{"compound": "Hg1 K2 Sn1 Te4", "space_group": "I-42m", "method": "r²SCAN+rVV10", "E_above_hull [meV/atom]": 0.0, "atomization energy per atom [eV atom⁻¹]": 2.70, "density [g cm⁻³]": 5.58, "formation energy per atom including spin-orbit coupling [eV atom⁻¹]": -0.693}
{"compound": "B8 O1", "space_group": "Cm", "method": "r2SCAN meta-GGA", "remark": "signs depend on the cell's orientation", "d11 [pC/N]": 0.0, "d12 [pC/N]": 0.0, "d13 [pC/N]": 0.0, "d15 [pC/N]": 0.0, "d24 [pC/N]": 1.3, "d26 [pC/N]": -0.2}